DFT results

Compound	Functional	E_vac − E_VBM [eV]
corundum-type Ga₂O₃(0001) surface	r2SCAN	7.01